At the DFT-PBEsol level, Li2ZnGeO4 in Pmn21 shows a unit-cell volume of 171.7 Å³ and a number of atoms in the cell of 16.
At the TPSS level, cubic ordered Al₀.₇₅In₀.₂₅ in #221 shows a unit-cell volume (4 atoms) of 74.59 Å³.
At the DFT (LDA) level, orthorhombic ZrSi (zirconium monosilicide) in #63 shows a unit-cell volume (Z = 4) of 157.3 Å³.
At the DFT-r2SCAN level, tetragonal Hf₆ZnIn in #123 shows a unit-cell volume of 164.8 Å³ and a number of atoms in the cell of 8.
According to r2SCAN+rVV10, tetragonal Pt₂Ni in #141 has a unit-cell volume (Z = 8) of 330.9 Å³.
At the vdW-DF2 level, alpha-germanium telluride shows a unit-cell volume (hexagonal axes, 6 atoms) of 202.7 Å³.
At the MACE-MPA-0+D3(BJ) (machine-learned potential) level, monoclinic InGa₅Te₃Se₃ in #8 shows a unit-cell volume (Z = 2) of 664.2 Å³ and a volume per atom of 27.67 Å³.
According to OFR2, hexagonal Hf₄GaGeC₂ in #187 has a unit-cell volume of 126.1 Å³ and a number of formula units Z of 1.
At the r2SCAN+rVV10 level, monoclinic CrB₂O₆ in #4 shows a unit-cell volume (18 atoms) of 194.2 Å³ and a volume per atom of 10.79 Å³.
At the WC level, trigonal ordered Sr₀.₅Ca₀.₅AuGa in #164 shows a unit-cell volume of 136.0 Å³ and a number of atoms in the cell of 6.
According to SevenNet-l3i5 (machine-learned potential), orthorhombic AgSbTe in #62 has a unit-cell volume of 399.6 Å³ and a number of atoms in the cell of 12.
According to rVV10, monoclinic ScBi₂SbSe₆ in #8 has a unit-cell volume of 566.4 Å³ and a number of formula units Z of 2.
At the DFT-r2SCAN level, monoclinic TaWZr₂C₄ in #10 shows a unit-cell volume of 93.82 Å³, a number of formula units Z of 1 and a volume per atom of 11.73 Å³.
According to PET-OMat-S (machine-learned potential), orthorhombic NbMoAl in #74 has a unit-cell volume of 199.1 Å³ and a number of atoms in the cell of 12.
At the DFT-r2SCAN level, orthorhombic Zr₂CoP in #38 shows a unit-cell volume (8 atoms) of 134.4 Å³.
At the DFT-PBEsol level, hexagonal CsBr (cesium bromide) in #194 shows a unit-cell volume of 186.2 Å³, a number of atoms in the cell of 4 and a volume per atom of 46.54 Å³.
According to r2SCAN+U, monoclinic Cs₄PuF₁₀ in #12 has a unit-cell volume of 681.6 Å³ and a number of atoms in the cell of 30.
According to DFT-r2SCAN, CdIrLi2 in I4/mmm has a unit-cell volume (Z = 2) of 117.0 Å³ and a volume per atom of 14.62 Å³.
According to DFT-r2SCAN, orthorhombic CaNi₃₅Zn₂₂Ge₆ in #65 has a unit-cell volume (128 atoms) of 1505 Å³ and a volume per atom of 11.76 Å³.
According to MACE-MPA-0 (machine-learned potential), Mn2Co3Pd3 in P-4m2 has a unit-cell volume (8 atoms) of 107.8 Å³ and a volume per atom of 13.48 Å³.
At the DFT-r2SCAN level, Sr3Ca(O2)4 in I4/mcm shows a unit-cell volume of 655.7 Å³ and a number of formula units Z of 4.
According to DFT-r2SCAN, orthorhombic SrLa₄O₆ in #63 has a unit-cell volume of 760.8 Å³ and a number of formula units Z of 4.
At the DFT (LDA) level, orthorhombic ordered Ge₀.₁₂₅Si₀.₈₇₅ in #25 shows a unit-cell volume (8 atoms) of 158.5 Å³.
At the DFT-PBEsol level, In3Al2P5 in I-4m2 shows a unit-cell volume (20 atoms) of 464.7 Å³.
According to DFT-PBEsol, rhombohedral BaSr₂TiCrO₈ in #160 has a unit-cell volume (hexagonal axes) of 579.1 Å³ and a number of formula units Z of 3.
At the RPBE level, Pd2GeSi in Pmn21 shows a unit-cell volume of 129.1 Å³, a number of formula units Z of 2 and a volume per atom of 16.14 Å³.
According to DFT-PBE, tetragonal ordered YSc₀.₅Al₀.₅N₂ in #139 has a unit-cell volume of 203.9 Å³ and a number of atoms in the cell of 16.
According to PET-OMAD-S (machine-learned potential), ferroelectric lithium niobate has a unit-cell volume (hexagonal axes) of 315.6 Å³ and a number of atoms in the cell of 30.
At the DFT-PBEsol level, hexagonal ScAuGa in #189 shows a unit-cell volume of 160.3 Å³ and a number of formula units Z of 3.
According to optB88-vdW, rock-salt hafnium carbide has a unit-cell volume of 100.6 Å³ and a number of formula units Z of 4.
According to DFT-r2SCAN, cubic Sr₃PbO₄ in #221 has a unit-cell volume (8 atoms) of 138.1 Å³.
According to MACE-MPA-0 (machine-learned potential), Zn3Ge3P3Sb2As in Cm has a unit-cell volume of 575.3 Å³ and a number of formula units Z of 2.